First-principles data

A neutral S monovacancy (site 1 of 2) in trigonal Cd4SSe3 (P3m1, No. 156) (48-atom cell, from the pure elements) was studied in HSE06, where its formation energy E_f equals 3.16 eV. Neutral Se on the Mo site (site 3 of 4) in a sheet of TiMo4S8Se2 (30-atom cell, from the pure elements) was studied in PET-MAD-S 1.6 (machine-learned potential), where its formation energy E_f equals 6.01 eV. A neutral Ti vacancy in Ti3Sn (Cmcm) (site 8g at 0.24 0.93 0.25, Ti-rich) was studied in r2SCAN, where its formation energy E_f equals 1.55 eV. A neutral Si monovacancy (site 2 of 5) in trigonal SnSi11 (P31m, No. 157) (36-atom cell, Sn-rich) was studied in r2SCAN (remark: doubtful), where its formation energy E_f equals 3.04 eV. Within r2SCAN, a neutral Sr vacancy in Sr3CuIrO6 (C2/c) (site 8f at 0.19 0.42 0.38, Sr-rich) is found to have a formation energy E_f of 5.94 eV. Within SevenNet-0 (machine-learned potential), a neutral Si interstitial in rhombohedral MoSiC2 (R3m, No. 160) (28-atom cell, from the pure elements) is found to have a formation energy E_f of -0.40 eV. Within r2SCAN+rVV10, a neutral Ti vacancy in Ti2CrRh (P4/mmm) (32-atom cell, from the pure elements) is found to have a formation energy E_f of 2.45 eV. Neutral W on the Te site in a sheet of WSTe (48-atom cell, from the pure elements) was studied in LDA (remark: doubtful: it includes the strain energy of another functional's geometry), where its formation energy E_f equals 5.08 eV.